{"compound": "Pr2MgGe2", "space_group": "P4/mbm", "method": "DFT-r2SCAN", "praseodymium 5d density of states at the Fermi energy per eV per praseodymium atom": 0.60, "germanium 4s density of states at the Fermi energy per eV per germanium atom": 0.002, "germanium 4p density of states at the Fermi energy per eV per germanium atom": 0.15}
{"compound": "Pt7Cu3", "space_group": "C2/m", "method": "DFT-r2SCAN", "platinum 5d density of states at the Fermi energy per eV per platinum atom": 0.77, "copper 3d density of states at the Fermi energy per eV per copper atom": 0.30}
{"compound": "simple cubic arsenic", "method": "DFT-r2SCAN", "arsenic 4s density of states at the Fermi energy per eV per arsenic atom": 0.049, "arsenic 4p density of states at the Fermi energy per eV per arsenic atom": 0.33}
{"compound": "Sc3TiCo4", "space_group": "P4/mmm", "method": "DFT-r2SCAN", "scandium 3d density of states at the Fermi energy per eV per scandium atom": 0.26, "titanium 3d density of states at the Fermi energy per eV per titanium atom": 0.47, "cobalt 3d density of states at the Fermi energy per eV per cobalt atom": 0.15}
{"compound": "Mn3Ti3S8", "space_group": "R-3m", "method": "DFT-r2SCAN", "manganese 3d density of states at the Fermi energy per eV per manganese atom": 0.090, "titanium 3d density of states at the Fermi energy per eV per titanium atom": 1.06, "sulfur 3p density of states at the Fermi energy per eV per sulfur atom": 0.054}
{"compound": "La2Au3Ga2", "space_group": "Cmcm", "method": "DFT-r2SCAN", "lanthanum 5d density of states at the Fermi energy per eV per lanthanum atom": 0.95, "lanthanum 4f density of states at the Fermi energy per eV per lanthanum atom": 0.13, "gold 5d density of states at the Fermi energy per eV per gold atom": 0.075, "gallium 4s density of states at the Fermi energy per eV per gallium atom": 0.049, "gallium 4p density of states at the Fermi energy per eV per gallium atom": 0.41}
{"compound": "CoPdSb4", "space_group": "P2/m", "method": "DFT-r2SCAN", "cobalt 3d density of states at the Fermi energy per eV per cobalt atom": 0.25, "palladium 4d density of states at the Fermi energy per eV per palladium atom": 0.077, "antimony 5s density of states at the Fermi energy per eV per antimony atom": 0.021, "antimony 5p density of states at the Fermi energy per eV per antimony atom": 0.26}
{"compound": "La2RuIr3Sb4", "space_group": "P-4m2", "method": "DFT-r2SCAN", "lanthanum 5d density of states at the Fermi energy per eV per lanthanum atom": 0.80, "lanthanum 4f density of states at the Fermi energy per eV per lanthanum atom": 0.12, "ruthenium 4d density of states at the Fermi energy per eV per ruthenium atom": 0.69, "iridium 5d density of states at the Fermi energy per eV per iridium atom": 0.38, "antimony 5s density of states at the Fermi energy per eV per antimony atom": 0.055, "antimony 5p density of states at the Fermi energy per eV per antimony atom": 0.26}
{"compound": "La2Ag4In5", "space_group": "Immm", "method": "DFT-r2SCAN", "lanthanum 5d density of states at the Fermi energy per eV per lanthanum atom": 0.71, "lanthanum 4f density of states at the Fermi energy per eV per lanthanum atom": 0.10, "silver 4d density of states at the Fermi energy per eV per silver atom": 0.045, "indium 5s density of states at the Fermi energy per eV per indium atom": 0.061, "indium 5p density of states at the Fermi energy per eV per indium atom": 0.36}
{"compound": "MgCu8Sn3", "space_group": "P3m1", "method": "DFT-r2SCAN", "copper 3d density of states at the Fermi energy per eV per copper atom": 0.075, "tin 5s density of states at the Fermi energy per eV per tin atom": 0.12, "tin 5p density of states at the Fermi energy per eV per tin atom": 0.36}
{"compound": "NiPdTaTe3", "space_group": "P21/m", "method": "r²SCAN+rVV10", "nickel 3d density of states at the Fermi energy per eV per nickel atom": 0.35, "palladium 4d density of states at the Fermi energy per eV per palladium atom": 0.36, "tantalum 5d density of states at the Fermi energy per eV per tantalum atom": 0.39, "tellurium 5s density of states at the Fermi energy per eV per tellurium atom": 0.007, "tellurium 5p density of states at the Fermi energy per eV per tellurium atom": 0.33}
{"compound": "Mg5Pt6In", "space_group": "Immm", "method": "DFT-r2SCAN", "platinum 5d density of states at the Fermi energy per eV per platinum atom": 0.11, "indium 5s density of states at the Fermi energy per eV per indium atom": 0.069, "indium 5p density of states at the Fermi energy per eV per indium atom": 0.34}